Simulation summary

| crystal | symmetry | theory | result |
|---|---|---|---|
| TiTbGe | P4/nmm | r2SCAN | unit cell volume (Z = 2) 127.0 Å³; volume per atom 21.16 Å³ |
| OsLi<sub>3</sub>O<sub>4</sub> | Fdd2 | r2SCAN | unit cell volume (64 atoms) 548.5 Å³; volume per atom 8.570 Å³ |
| GaAu<sub>2</sub>Y<sub>2</sub> | Cmmm | PET-MAD-S 1.6 (machine-learned potential) | unit cell volume (10 atoms) 221.0 Å³ |
| TiBi2 | Fddd | r2SCAN | unit cell volume 1166 Å³; number of atoms in the cell 48 |
| CsV5Se8 | C2/m | r2SCAN | unit cell volume 621.6 Å³; number of atoms in the cell 28; volume per atom 22.20 Å³ |
| silver(I) nitrate | R3m | LDA | unit cell volume (hexagonal axes, 15 atoms) 166.3 Å³ |
| AlMo<sub>8</sub> | C2/m | r2SCAN | unit cell volume 280.2 Å³; number of formula units Z 2 |
| HfH<sub>2</sub>S<sub>2</sub> | C2/m | BEEF-vdW | unit cell volume 205.9 Å³; number of atoms in the cell 10 |